r2SCAN gives Sn$_{2}$GeSi$_{5}$ in Imm2, no. 44 a cell volume V of 764.6 Å³ and a number of formula units Z of 4.